Task: estimate the DFT (r2SCAN) result for Sc4SeS4 in C2/m.
Answer: G 48.8 GPa, Young's modulus of elasticity 120 GPa, Poisson's ratio σ 0.23, crystallographic density D_x 3.52 g/cm3, bulk modulus B 72.5 GPa and universal anisotropy index (5G_V/G_R + K_V/K_R − 6) 0.49

Q: What does r2SCAN and HSE06 give for BiMg2ZrO6 in R3 (remark: signs depend on the cell's orientation)?
A: The piezoelectric coefficient d11 is 0.3 pC/N, the piezoelectric coefficient d14 is -3.4 pC/N, the piezoelectric coefficient d15 is -6.1 pC/N, the piezoelectric coefficient d22 is -1.5 pC/N, the piezoelectric coefficient d31 is 1.4 pC/N and the piezoelectric coefficient d33 is 2.5 pC/N.

Q: What does r2SCAN + spin-orbit coupling give for electrons in the conduction band of C12H18BaN8O10 in C2 (remark: The electrons are so heavy that they may hop rather than move in bands, which the calculation assumes)?
A: The Seebeck coefficient α for a doping density of 1e+18/cm³ at 900 K is -777 uV/K, the Seebeck coefficient α for a doping density of 1e+19/cm³ at 900 K is -578 uV/K, the Seebeck coefficient α for a doping density of 1e+20/cm³ at 900 K is -379 uV/K and the Seebeck coefficient α for a doping density of 1e+21/cm³ at 900 K is -173 uV/K.

Q: What does DFT (r2SCAN) give for Hf6GaSn in Pm-3?
A: The saturation magnetisation μ_0M_s is 0.051 T and the spin polarization at the Fermi level is 16 %.

Task: estimate the DFT (r2SCAN) result for Ba2(TeO2)(TeO3) in Pm (remark: signs depend on the cell's orientation).
Answer: ionic part of the EO coefficient r23 -0.49 pm/V, ionic part of the EO coefficient r42 1.51 pm/V, ionic part of the EO coefficient r13 0.56 pm/V, ionic part of the EO coefficient r53 -0.87 pm/V, ionic part of the EO coefficient r33 0.26 pm/V and ionic part of the EO coefficient r62 -0.55 pm/V

Q: What does hybrid DFT (HSE06) give for Li3AmBr6 in C2?
A: The calculated E_gap is 2.4 eV.

Q: What does r2SCAN+rVV10 give for P4/nmm BaHCl(001) on Pa-3 MgSe2(100)?
A: The separation work is 0.68 J m-2, the closest atomic contact across the interface is 2.67 angstrom and the interfacial dipole is -1.45 eV.

Q: What does DFT (r2SCAN) give for CuGePS in R3m?
A: The bulk elastic modulus is 86 GPa.

Q: What does r2SCAN with HSE06 band edges give for a native Zr interstitial in zircon-type ZrSiO4 (growth conditions most conducive to defect formation)?
A: The energy of formation for net charge -2 with the electron chemical potential at the VBM is 20.16 eV.

Q: What does BEEF-vdW give for HfMoP in P-62m?
A: The density of states N(E) averaged over approximately E_F ± 0.2 eV is 0.397 states/eV per atom.

Task: estimate the r2SCAN+rVV10 result for C16H32N2O9 in C2.
Answer: convex hull distance ΔE_hull 165 meV per atom, cohesive energy (E_coh) 4.37 eV per atom and crystallographic density D_x 1.59 g/cm3

Q: What does DD-RSH-CAM give for Ce on Si's site in β-Si3N4 in P63/m?
A: The PL band width W(300 K) for hole capture by the -1 state is 0.72 eV.